First-principles data

SrFe2As2 (I4/mmm), neutral Fe vacancy, Fe-rich
functional: r2SCAN
formation energy without structural relaxation: 0.66 eV
net moment change: 2.9 Bohr magnetons